Simulation summary

## C3Ge2Si4Ta in R3m
GFN1-xTB (tight binding) results
unit cell volume (hexagonal axes): 435.1 Å³
number of atoms in the cell: 30

## Cu5S4Se in I4/mmm
r2SCAN+rVV10 results
unit cell volume: 292.6 Å³
number of formula units Z: 2